Simulation summary

| Crystal | Space group | Theory | Result |
|---|---|---|---|
| Ba3Zn2Si2 | C2/m | r2SCAN meta-GGA | ħω_p (intraband, unscreened) 2.10 eV; minimum unscreened plasma energy over polarizations 1.53 eV; position of the lowest plasmon resonance 10.12 eV; solar absorptance αs (opaque) 56 %; fraction of daylight transmitted by a 10-nm-thick film 36 %; hyperbolic window width 0.00 eV |
| BaAu3Al | Immm | r2SCAN meta-GGA | ħω_p (intraband, unscreened) 4.01 eV; minimum unscreened plasma energy over polarizations 3.36 eV; negative of the ratio of the real to the imaginary part of the permittivity at 633 nm 0.50; solar absorptance αs (opaque) 40 %; fraction of daylight transmitted by a 10-nm-thick film 38 %; hyperbolic window width 0.00 eV |
| WRh2Zn | P4/mmm | r2SCAN meta-GGA | ħω_p (intraband, unscreened) 6.55 eV; minimum unscreened plasma energy over polarizations 6.36 eV; position of the lowest plasmon resonance 13.09 eV; negative of the ratio of the real to the imaginary part of the permittivity at 633 nm 0.04; solar absorptance αs (opaque) 37 %; fraction of daylight transmitted by a 10-nm-thick film 18 % |
| HfRh2Au | P4/mmm | r2SCAN meta-GGA | ħω_p (intraband, unscreened) 4.25 eV; minimum unscreened plasma energy over polarizations 3.93 eV; position of the lowest plasmon resonance 13.15 eV; solar absorptance αs (opaque) 46 %; fraction of daylight transmitted by a 10-nm-thick film 13 %; hyperbolic window width 0.00 eV |
| La3Cu11 | Immm | r2SCAN meta-GGA | ħω_p (intraband, unscreened) 3.49 eV; minimum unscreened plasma energy over polarizations 2.69 eV; position of the lowest plasmon resonance 12.21 eV; negative of the ratio of the real to the imaginary part of the permittivity at 633 nm 0.53; solar absorptance αs (opaque) 36 %; fraction of daylight transmitted by a 10-nm-thick film 32 % |
| CaRh4Zn8 | I4/mmm | r2SCAN meta-GGA | ħω_p (intraband, unscreened) 5.48 eV; minimum unscreened plasma energy over polarizations 3.94 eV; position of the lowest plasmon resonance 13.22 eV; negative of the ratio of the real to the imaginary part of the permittivity at 633 nm 0.32; solar absorptance αs (opaque) 37 %; fraction of daylight transmitted by a 10-nm-thick film 39 % |
| ZnGa4 | P-42_1c | r2SCAN meta-GGA | ħω_p (intraband, unscreened) 8.18 eV; minimum unscreened plasma energy over polarizations 6.02 eV; position of the lowest plasmon resonance 13.35 eV; negative of the ratio of the real to the imaginary part of the permittivity at 633 nm 1.7; solar absorptance αs (opaque) 13 %; fraction of daylight transmitted by a 10-nm-thick film 10 % |
| ZrCuIn | P-62m | r2SCAN meta-GGA | ħω_p (intraband, unscreened) 1.48 eV; minimum unscreened plasma energy over polarizations 1.37 eV; position of the lowest plasmon resonance 14.09 eV; solar absorptance αs (opaque) 45 %; fraction of daylight transmitted by a 10-nm-thick film 22 %; hyperbolic window width 0.00 eV |
| Y4GaSe2S | P2/m | r2SCAN meta-GGA | ħω_p (intraband, unscreened) 3.61 eV; minimum unscreened plasma energy over polarizations 3.33 eV; position of the lowest plasmon resonance 14.57 eV; solar absorptance αs (opaque) 57 %; fraction of daylight transmitted by a 10-nm-thick film 50 %; hyperbolic window width 0.00 eV |
| NbV2Al4 | I4/mmm | r2SCAN meta-GGA | ħω_p (intraband, unscreened) 2.15 eV; minimum unscreened plasma energy over polarizations 1.95 eV; position of the lowest plasmon resonance 17.46 eV; solar absorptance αs (opaque) 49 %; fraction of daylight transmitted by a 10-nm-thick film 19 %; hyperbolic window width 0.00 eV |
| Y2InSe | Cmcm | r2SCAN+rVV10 | ħω_p (intraband, unscreened) 3.10 eV; minimum unscreened plasma energy over polarizations 2.58 eV; position of the lowest plasmon resonance 14.30 eV; solar absorptance αs (opaque) 51 %; fraction of daylight transmitted by a 10-nm-thick film 43 %; hyperbolic window width 0.00 eV |
| CoRh2 | P4/nmm | r2SCAN meta-GGA | ħω_p (intraband, unscreened) 6.62 eV; minimum unscreened plasma energy over polarizations 5.13 eV; position of the lowest plasmon resonance 9.16 eV; negative of the ratio of the real to the imaginary part of the permittivity at 633 nm 0.83; solar absorptance αs (opaque) 21 %; fraction of daylight transmitted by a 10-nm-thick film 13 % |